DFT results

| compound | symmetry | theory | result |
|---|---|---|---|
| tetragonal LaAg$_{3}$Zn | I4mm | r2SCAN meta-GGA | ε$_{2}$^inter(0.5 eV) 85; ε$_{2}$^inter(0.75 eV) 76; ε$_{2}$^inter(1 eV) 50; ε$_{2}$^inter(1.25 eV) 28; ε$_{2}$^inter(1.5 eV) 14; ε$_{2}$^inter(2 eV) 9.9 |
| orthorhombic PdVSe$_{5}$ | Cmcm | r2SCAN+rVV10 | ε$_{2}$^inter(0.5 eV) 60; ε$_{2}$^inter(0.75 eV) 18; ε$_{2}$^inter(1 eV) 18; ε$_{2}$^inter(1.25 eV) 17; ε$_{2}$^inter(1.5 eV) 16; ε$_{2}$^inter(2 eV) 15 |
| monoclinic Ta$_{5}$Nb$_{4}$Rh$_{2}$ | C2/m | r2SCAN meta-GGA | ε$_{2}$^inter(3 eV) 16; ε$_{2}$^inter(5 eV) 14 |
| monoclinic Mg$_{2}$Pt$_{2}$Zn$_{3}$ | C2/m | r2SCAN meta-GGA | ε$_{2}$^inter(0.5 eV) 46; ε$_{2}$^inter(0.75 eV) 44; ε$_{2}$^inter(1 eV) 43; ε$_{2}$^inter(1.25 eV) 26; ε$_{2}$^inter(1.5 eV) 17; ε$_{2}$^inter(2 eV) 15 |
| rhombohedral Ta$_{2}$Nb$_{5}$ | R$\bar{3}$m | r2SCAN meta-GGA | ε$_{2}$^inter(3 eV) 19; ε$_{2}$^inter(5 eV) 24 |
| orthorhombic YCuSn | Pnma | r2SCAN meta-GGA | ε$_{2}$^inter(3 eV) 13; ε$_{2}$^inter(5 eV) 8.4 |
| tetragonal SrLa$_{2}$Ni$_{2}$ | P4/mbm | r2SCAN meta-GGA | ε$_{2}$^inter(3 eV) 12; ε$_{2}$^inter(5 eV) 3.5 |
| tetragonal Ca$_{2}$Rh$_{4}$ZnGa$_{3}$ | P$\bar{4}$m2 | r2SCAN meta-GGA | ε$_{2}$^inter(3 eV) 9.2; ε$_{2}$^inter(5 eV) 4.2 |
| rhombohedral BaMg$_{2}$Ag$_{4}$Al | R$\bar{3}$m | r2SCAN meta-GGA | ε$_{2}$^inter(3 eV) 5.8; ε$_{2}$^inter(5 eV) 2.5 |
| Pt3Sn2Ge2 | C2/m | r2SCAN meta-GGA | ε$_{2}$^inter(3 eV) 16; ε$_{2}$^inter(5 eV) 8.4 |
| tetragonal Zr$_{2}$PdSb$_{3}$ | P$\bar{4}$m2 | r2SCAN meta-GGA | ε$_{2}$^inter(3 eV) 15; ε$_{2}$^inter(5 eV) 10 |
| orthorhombic palladium diselenide | Pnnm | r2SCAN meta-GGA | ε$_{2}$^inter(3 eV) 8.8; ε$_{2}$^inter(5 eV) 5.8 |
| Zr2Co2Si | C2/c | r2SCAN meta-GGA | ε$_{2}$^inter(3 eV) 15; ε$_{2}$^inter(5 eV) 11 |
| monoclinic Ca$_{2}$CuAuN | P2$_{1}$/m | r2SCAN meta-GGA | ε$_{2}$^inter(3 eV) 8.6; ε$_{2}$^inter(5 eV) 5.1 |
| monoclinic La$_{2}$Ag$_{3}$Sn$_{2}$ | C2/m | r2SCAN meta-GGA | ε$_{2}$^inter(0.5 eV) 35; ε$_{2}$^inter(0.75 eV) 29; ε$_{2}$^inter(1 eV) 28; ε$_{2}$^inter(1.25 eV) 27; ε$_{2}$^inter(1.5 eV) 21; ε$_{2}$^inter(2 eV) 17 |
| BaRh2Si2 | I4/mmm | r2SCAN meta-GGA | ε$_{2}$^inter(3 eV) 10; ε$_{2}$^inter(5 eV) 5.2 |